With r2SCAN meta-GGA, we obtain for Ca2AlO3F (P4/nmm) a shear modulus of 72.2 GPa, a Young's modulus of 184 GPa, a Poisson ratio of 0.27, a density of 3.56 g/cm³, a hydrostatic bulk modulus of 134 GPa and a universal anisotropy index of 0.44. Calculations on LaTe3 (Cmcm) with r2SCAN+rVV10 yield a shear modulus of 23.7 GPa, a Young's modulus of 59.9 GPa, a Poisson ratio of 0.26, a density of 6.70 g/cm³, a hydrostatic bulk modulus of 37.8 GPa and a universal anisotropy index of 1.8. Experimentally, it has a density of 6.88 g/cm³ (orthorhombic (pseudotetragonal)). Calculations on Cd2 In1 Mo3 Se8 (R-3m, no. 166) with r2SCAN meta-GGA yield a shear modulus of 24 GPa and a Young's modulus of 64 GPa. Calculations on Al3 Co2 Fe3 (R3m, no. 160) with r2SCAN meta-GGA yield a shear modulus of 84 GPa and a Young's modulus of 216 GPa. Calculations on Co2 Si4 Y3 (C2/m, no. 12) with r2SCAN meta-GGA yield a shear modulus of 70.6 GPa, a Young's modulus of 173 GPa, a Poisson ratio of 0.23, a density of 5.18 g/cm³, a hydrostatic bulk modulus of 106 GPa and a universal anisotropy index of 0.52. Calculations on Ba1 Ca1 Sr4 (P4/mmm, no. 123) with r2SCAN meta-GGA yield a shear modulus of 6.2 GPa, a Young's modulus of 15.9 GPa, a Poisson ratio of 0.28, a density of 2.65 g/cm³, a hydrostatic bulk modulus of 11.9 GPa and a universal anisotropy index of 7.8. With r2SCAN+U, we obtain for cuprous ferrite (I41/amd, no. 141) a shear modulus of 46 GPa and a Young's modulus of 126 GPa. Calculations on Ba2 Bi1 F8 (Imm2, no. 44) with r2SCAN meta-GGA yield a shear modulus of 24.3 GPa, a Young's modulus of 63.6 GPa, a Poisson ratio of 0.31, a density of 6.28 g/cm³, a hydrostatic bulk modulus of 51.9 GPa and a universal anisotropy index of 1.5.